Calculated properties

1. Ba4MnTaO8 (Cmmm): r2SCAN+U magnetic moment 0.00 μB/formula unit
2. Nb3TaCo4 (P4/mmm): MS-PBEl (remark: another spin order may be lower) magnetic moment 7.38 μB/formula unit
3. tetragonal Cs₂Hg₂MnCl₄ (I4/mmm): r2SCAN+rVV10 magnetic moment 0.00 μB/formula unit
4. rhombohedral Li₁₃W₁₅N₂₈ (R3): DFT-r2SCAN (remark: the magnetic order is undecided) magnetic moment 0.72 μB/formula unit
5. hexagonal Li₂PtSi₃ (P6₃/mmc): BEEF-vdW magnetic moment 0.00 μB/formula unit
6. La4CrTiRu2O12 (P21/c): DFT-r2SCAN (remark: the magnetic order is undecided) magnetic moment 0.00 μB/formula unit
7. rhombohedral LiSiBO₄ (R3): DFT-r2SCAN magnetic moment 0.00 μB/formula unit
8. trigonal GaMo₃N₅ (P31m): DFT-r2SCAN (remark: the magnetic order is undecided) magnetic moment 0.11 μB/formula unit
9. rhombohedral LiMgH₃ (R3c): DFT-r2SCAN magnetic moment 0.00 μB/formula unit
10. orthorhombic SrCdGe (Pnma): r2SCAN+rVV10 magnetic moment 0.00 μB/formula unit
11. orthorhombic KCaF₃ (Pnma): DFT-PBE magnetic moment 0.00 μB/formula unit
12. rhombohedral K₂Na(SCN)₃ (R3c): DFT-r2SCAN magnetic moment 0.00 μB/formula unit